Computed values

crystal	space group	case	theory	remark	surface energy σ [J m⁻²]
Ga3 O14 Sb1 Si2 Sr3(112̄1)	P321	-	r2SCAN	may be polar	1.27
La₃Au₄Zn₄ intermetallic	Immm	(100) facet, outermost layer La₃Au₄Zn₄, subsurface La₃Au₄Zn₄	r2SCAN	-	1.12